Calculated properties

Task: estimate the r2SCAN+rVV10 result for InSn2I5 (No. 140).
Answer: energy above the convex hull 12 meV atom⁻¹, cohesive energy 2.62 eV per atom, mass per unit volume 5.60 g/cm³ and formation energy E_f calculated with spin–orbit coupling (SOC) -0.492 eV per atom

Task: estimate the DFT-r2SCAN result for CaAu10Al2 (No. 69).
Answer: absorptive part of the interband relative permittivity at 3 eV 6.5 and absorptive part of the interband relative permittivity at 5 eV 5.1

Q: What does DFT-r2SCAN give for SrFeNiP2 (No. 119)?
A: The mean Bader charge on strontium atoms is 1.43 e, the mean Bader charge on iron atoms is 0.49 e, the mean Bader charge on nickel atoms is 0.05 e and the mean Bader charge on phosphorus atoms is -0.99 e.

Q: What does r2SCAN+U give for Fr3MoF7 (No. 127)?
A: The VBM offset between the two spin channels is 0.81 eV and the opposite-spin conduction band edge above the CBM is 1.06 eV.

Task: estimate the DFT-r2SCAN result for TaV2Ge6 (No. 21).
Answer: magnitude of e²qQ/h at the V site 1.50 MHz and highest-frequency V NQR line 0.314 MHz

Q: What does r2SCAN+rVV10 with HSE06 band edges give for Se(Cl) in WO2Cl2 (No. 26) (remark: further charges may be stable)?
A: The PL band width W(300 K) for hole capture by the -1 state is 0.53 eV.

Q: What does DFT-r2SCAN give for TaMo5 (No. 164)?
A: The cell parameter a is 4.493 angstrom, the lattice constant c is 5.481 angstrom, the mass per unit volume is 11.45 g/cm³ and the average nearest-neighbor distance ⟨dNN⟩ is 2.733 angstrom.

Q: What does DFT-HSE06 give for a neutral Se interstitial in Ba3MgY3Se8 (R-3m) (30-atom cell, from the pure elements) (remark: doubtful: it includes the strain energy of another functional's geometry)?
A: The formation enthalpy is 0.52 eV.